Calculated properties

crystal & symmetry & case & method & result \\
\hline
CsGdCdTe3 & Cmcm & - & r²SCAN+rVV10 & 50 K vibrational entropy 65.4 J/(mol K); 100 K vibrational entropy 142.8 J/(mol K); 200 K vibrational entropy 238.2 J/(mol K); 298 K vibrational entropy 296.4 J/(mol K); 600 K vibrational entropy 400.2 J/(mol K); 1000 K vibrational entropy 476.4 J/(mol K) \\
AlCoSc$_{2}$Ge & C2/m & - & PBEsol+DMFT & electronic heat capacity coefficient 8.310 mJ/(mol K²) \\
Ta2WIr & P4/mmm & - & DFT (r2SCAN) & E$_{hull}$ 68 meV per atom; cohesion energy 8.12 eV per atom; density of states at the Fermi energy 0.57 per eV per atom; unrenormalized Sommerfeld coefficient γ$_{0}$ 5.40 mJ/(mol K²); theoretical density 18.66 g/cc; formation energy E$_{f}$ calculated with spin–orbit coupling (SOC) -0.375 eV per atom \\
stannite-type SnHgCu$_{2}$Te$_{4}$ & - & - & r²SCAN+rVV10 & heat capacity at constant pressure (T = 300 K) 196.0 J/(mol K); specific heat c at T = 300 K 0.205 J/g·K \\
VTa$_{4}$CN$_{4}$ & P3m1 & - & PBEsol+DMFT & electronic heat capacity coefficient 8.37 mJ/(mol K²) \\
WMo$_{2}$Ge$_{2}$ & P4/mbm & - & PBEsol+DMFT & electronic heat capacity coefficient 10.865 mJ/(mol K²) \\
(010) Ir$_{5}$Cr surface & Cmmm & thickness t = 11.4 Å & PBEsol+DMFT & electronic heat capacity coefficient 24.072 mJ/(mol K²) \\
RbDyO2 & R-3m & - & DFT (r2SCAN) & constant-volume heat capacity at 50 K 24.0 J/(mol K); constant-volume heat capacity at 100 K 48.4 J/(mol K); constant-volume heat capacity at 200 K 76.4 J/(mol K); constant-volume heat capacity at 298 K 87.2 J/(mol K); constant-volume heat capacity at 600 K 96.4 J/(mol K); constant-volume heat capacity at 1000 K 98.4 J/(mol K) \\
Bi$_{4}$Ag$_{3}$MgBa$_{2}$ & P$\bar{4}$m2 & - & r²SCAN+rVV10 & E$_{hull}$ 23 meV per atom; cohesion energy 3.15 eV per atom; density of states at the Fermi energy 0.11 per eV per atom; unrenormalized Sommerfeld coefficient γ$_{0}$ 2.7 mJ/(mol K²); theoretical density 8.25 g/cc; formation energy E$_{f}$ calculated with spin–orbit coupling (SOC) -0.526 eV per atom \\
SnIn$_{3}$Te$_{4}$ & I4/mmm & - & r²SCAN+rVV10 & E$_{hull}$ 46 meV per atom; cohesion energy 3.03 eV per atom; density of states at the Fermi energy 0.39 per eV per atom; unrenormalized Sommerfeld coefficient γ$_{0}$ 7.44 mJ/(mol K²); theoretical density 6.70 g/cc; formation energy E$_{f}$ calculated with spin–orbit coupling (SOC) -0.346 eV per atom \\
Ir$_{6}$RuHf & P4/mmm & - & DFT (r2SCAN) & E$_{hull}$ 61 meV per atom; cohesion energy 7.31 eV per atom; density of states at the Fermi energy 0.76 per eV per atom; unrenormalized Sommerfeld coefficient γ$_{0}$ 14.40 mJ/(mol K²); theoretical density 20.18 g/cc; formation energy E$_{f}$ calculated with spin–orbit coupling (SOC) -0.388 eV per atom \\
Ru$_{3}$La$_{2}$Si$_{5}$ & P4/mnc & - & DFT (r2SCAN) & E$_{hull}$ 0.0 meV per atom; cohesion energy 5.86 eV per atom; density of states at the Fermi energy 0.40 per eV per atom; unrenormalized Sommerfeld coefficient γ$_{0}$ 9.4 mJ/(mol K²); theoretical density 6.91 g/cc \\
AuNi$_{4}$La$_{2}$Sb$_{3}$ & P$\bar{4}$m2 & - & DFT (r2SCAN) & E$_{hull}$ 8 meV per atom; cohesion energy 4.46 eV per atom; density of states at the Fermi energy 0.46 per eV per atom; unrenormalized Sommerfeld coefficient γ$_{0}$ 10.7 mJ/(mol K²); theoretical density 9.03 g/cc; formation energy E$_{f}$ calculated with spin–orbit coupling (SOC) -0.704 eV per atom \\
A15 PtMo$_{3}$ & Pm$\bar{3}$n & - & DFT-PBEsol & average linear thermal expansion coefficient at 300 K 6.723 ppm/°C; Grüneisen γ(300 K) 2.213; isobaric heat capacity at 300 K 98.44 J/(mol K); S(298.15 K) 137.04 J/(mol K) \\
Al$_{7}$Co$_{2}$Mn$_{2}$ & C2/m & -1% biaxial strain parallel to (001) & PBEsol+DMFT & electronic heat capacity coefficient 75.69 mJ/(mol K²) \\
Co2PtCu4 & P1 & - & PBEsol+DMFT & electronic heat capacity coefficient 113.68 mJ/(mol K²) \\